Simulation summary

Crystal & Space group & Method & Result \\
\hline
MnSi2P6O21 & P21/c, no. 14 & r2SCAN+U & volume of the unit cell 654.6 Å³; number of atoms in the cell 60; volume per atom 10.91 Å³ \\
Rb2TiCl6 & P-3m1 & r2SCAN+SOC & unit-cell volume 247.1 Å³; number of atoms in the cell 9; volume per atom 27.45 Å³ \\
chalcopyrite cadmium tin arsenide & I-42d, no. 122 & revPBE+D3 & unit cell volume 445.3 Å³; number of atoms in the cell 16; volume per atom 27.83 Å³ \\
Cu5Mg7Ca & Imm2, no. 44 & r2SCAN meta-GGA & unit cell volume 461.0 Å³; number of atoms in the cell 26; volume per atom 17.73 Å³ \\
Ni2HfTiO6 & R3 & DFT (PBEsol) & volume of the unit cell (hexagonal axes, 30 atoms) 312.0 Å³ \\
NbTaK2O6 & R-3m, no. 166 & DFT-LDA & unit-cell volume (hexagonal axes) 744.9 Å³; number of atoms in the cell 60 \\
GaIr & Pnma, no. 62 & PET-MAD-S 1.6 (machine-learned potential) & unit cell volume (8 atoms) 118.2 Å³; volume per atom 14.78 Å³ \\
ZnCuAu & P3m1, no. 156 & vdW-DF-cx & unit cell volume (Z = 1) 42.53 Å³; volume per atom 14.18 Å³ \\
GeSnS2 & P4mm & rev-vdW-DF2 & unit cell volume 93.04 Å³; number of atoms in the cell 4 \\
FrKNaAs & P-3m1 & DFT (PBEsol) & unit cell volume 313.1 Å³; number of atoms in the cell 8 \\
MoThB4 & Cmmm, no. 65 & r2SCAN meta-GGA & unit-cell volume 273.4 Å³; number of formula units Z 4; volume per atom 11.39 Å³ \\
SnPb2S3 & I4/mmm & DFT (PBE) & conventional cell volume 317.0 Å³; number of formula units Z 2 \\
Ga2InSb3 & P63mc, no. 186 & N12 & cell volume V (Z = 2) 368.2 Å³ \\
chalcopyrite zinc silicon arsenide & I-42d, no. 122 & PET-OMat-S (machine-learned potential) & volume of the conventional unit cell 356.0 Å³; number of atoms in the cell 16 \\
RuCo4Al5 & P4/mmm & r2SCAN meta-GGA & cell volume 117.1 Å³; number of formula units Z 1 \\
ZrHf3C2N2 & C2/m, no. 12 & DFT (PBEsol) & unit-cell volume 191.2 Å³; number of formula units Z 2 \\